{"compound": "C₂₄H₂₀BRb", "space_group": "I4̄2m", "method": "HSE", "calculated bandgap energy [eV]": 4.73}